First-principles data

The (110) surface of Cs2SiH6 (Fm-3m) (11.8 Å film) was studied in DFT (LDA), where its surface ionization energy equals 4.33 eV.

Within DFT-r2SCAN, Cu2MgO4 (R3m) is found to have a 3d-projected electron count per Cu site in the occupied bands of 8.9, a barycentre of the filled part of the Cu 3d band referenced to the Fermi energy of -3.58 eV, a 2p-projected electron count per O site in the occupied bands of 5.1 and a barycentre of the filled part of the O 2p band referenced to the Fermi energy of -3.23 eV.